{"compound": "triclinic Sr3FeNb2O9", "space_group": "P-1", "method": "r2SCAN+U shifted to the HSE06 gap", "index of refraction at 45° to the a-axis for a wavelength of 589 nm": 2.23, "index of refraction at 58° to the a-axis for a wavelength of 589 nm": 2.46, "index of refraction at 589 nm for light polarized 36° from the c-axis": 2.86}